* monoclinic NaMoSbO5 (#14), (110) surface plane, top layer O, then O, O, Mo and MoSbO: r²SCAN energy of the lowest unoccupied surface state below the CBM 0.22 eV, tensile surface stress τ averaged over in-plane directions 0.0 N/m